formula & symmetry & method & result \\
\hline
IrCu$_4$Al$_5$ & P4/mmm, #123 & vdW-DF3-opt1 & unit cell volume (Z = 1) 130.8 Å³ \\
Mo$_2$SSe$_3$ & P$\bar{3}$m1, #164 & rVV10 & volume of the unit cell (12 atoms) 246.8 Å³; volume per atom 20.57 Å³ \\
Cs$_2$NaAsF$_6$ & Fm$\bar{3}$m, #225 & PET-MAD-S 1.6 (machine-learned potential) & cell volume V (40 atoms) 695.6 Å³ \\
YReRu$_2$Si$_2$ & Cmmm, #65 & PET-OMat-S (machine-learned potential) & unit-cell volume 196.5 Å³; number of atoms in the cell 12 \\